Calculated properties

NiLa2 (No. 62) / PBEsol / unit-cell volume (12 atoms) 303.1 Å³
Pd (Fm-3m) / SCAN / unit-cell volume 59.48 Å³ / number of atoms in the cell 4